DFT results

compound	space group	case	theory	cubic anharmonic force as a percentage of the harmonic force at classical thermal displacements	four-phonon share of heat-carrying phonon scattering in per cent	percentage contribution of tunneling to thermal conductivity
ferric niobate	C2/m	evaluated at temperature T = 600 K	r2SCAN+U	20	12	17
BaAl(BO3)F2	P-62c	at 600 K	DFT (r2SCAN)	20	18	22